DFT results

r2SCAN+rVV10 predicts that TlGaSe2 (thallium gallium selenide) [Cc] has a bulk modulus of 34 GPa.
r2SCAN gives Mg2HfTiN4 [P2/m] a ΔH_f of -1.59 eV per atom.
LDA predicts that Co2P (dicobalt phosphide) [Fm-3m] has a DOS within ~0.4 eV of E_F of 0.719 states/eV per atom, a Voigt–Reuss–Hill shear modulus of 124.3 GPa, a VRH-averaged elastic modulus E of 321.9 GPa, a largest normal-mode wavenumber at the simulation cell's Brillouin-zone center of 452.5 cm⁻¹, a Poisson's ratio (Hill) of 0.295 and a longitudinal wave velocity of the polycrystalline aggregate of 7.478 km/s.
r2SCAN gives VIr3Ga2 [P4/mmm] a rigidity modulus of 104 GPa, an E-modulus of 274 GPa, a transverse contraction ratio of 0.32, a mass density of 15.4 g/cm^3, a K of 254 GPa and a universal elastic anisotropy index of 0.78.
r2SCAN gives MoCrRh4 [Amm2] a N_4d(E_F) of Mo in states/(eV·Mo atom) of 0.67, a N_3d(E_F) of Cr in states/(eV·Cr atom) of 0.81 and a N_4d(E_F) of Rh in states/(eV·Rh atom) of 0.86.
RPA@r2SCAN gives Mg3CdO4 [P-6m2] a ΔH_f of -2.47 eV per atom.
PET-OMat-S+D3(BJ) (machine-learned potential) predicts that AgHS [Aem2] (+1.5% biaxial strain in the (100) plane, other dimensions held) (remark: without LO-TO splitting) has a highest phonon wavenumber at q = 0 (without LO–TO splitting) of 2399 cm⁻¹.
r2SCAN predicts that SrCu2F11 [I4/mcm] has an energy separation to the next valence band of the same spin of 0.00 eV.
PBEsol gives GeSi2N4 [Fd-3m] a mean atomic volume of 8.8 Å³ per atom.
r2SCAN+rVV10 gives CdIn2SnAs4 [I-42m] (at 600 K) a lattice contribution to the thermal conductivity parallel to a of 5.1 W m⁻¹ K⁻¹, a κ_lat (b axis) of 5.1 W m⁻¹ K⁻¹ and a κ_lat (c axis) of 5.0 W m⁻¹ K⁻¹.
r2SCAN gives LaMn9Si4 [I4/mcm] a n(Si 3p) per atom summed over filled states of 3.3 and an occupied Si 3p band centre relative to E_F of -3.78 eV.
r2SCAN predicts that TiMo8 [I4/mmm] has a C11 of 450 GPa, a C12 of 152 GPa, a C13 of 151 GPa, a C33 of 460 GPa, a C44 of 94.8 GPa and a C66 of 92.3 GPa.